LaPd8Cu4 (I4/mmm) | r2SCAN meta-GGA | Fermi-level DOS projected onto La 5d orbitals (per eV per La atom) 0.31 | Fermi-level DOS projected onto La 4f orbitals (per eV per La atom) 0.015 | Fermi-level DOS projected onto Pd 4d orbitals (per eV per Pd atom) 0.33 | Fermi-level DOS projected onto Cu 3d orbitals (per eV per Cu atom) 0.11
Hf2TaNi (P4/mmm) | r2SCAN meta-GGA | Fermi-level DOS projected onto Hf 5d orbitals (per eV per Hf atom) 0.69 | Fermi-level DOS projected onto Ta 5d orbitals (per eV per Ta atom) 0.51 | Fermi-level DOS projected onto Ni 3d orbitals (per eV per Ni atom) 0.31
Ti10GaSb6 (P-31m) | r2SCAN meta-GGA | Fermi-level DOS projected onto Ti 3d orbitals (per eV per Ti atom) 0.98 | Fermi-level DOS projected onto Ga 4s orbitals (per eV per Ga atom) 0.007 | Fermi-level DOS projected onto Ga 4p orbitals (per eV per Ga atom) 0.086 | Fermi-level DOS projected onto Sb 5s orbitals (per eV per Sb atom) 0.007 | Fermi-level DOS projected onto Sb 5p orbitals (per eV per Sb atom) 0.072
CaHfSb2 (R-3m) | r2SCAN+rVV10 | Fermi-level DOS projected onto Ca 3d orbitals (per eV per Ca atom) 0.12 | Fermi-level DOS projected onto Hf 5d orbitals (per eV per Hf atom) 0.31 | Fermi-level DOS projected onto Sb 5s orbitals (per eV per Sb atom) 0.002 | Fermi-level DOS projected onto Sb 5p orbitals (per eV per Sb atom) 0.13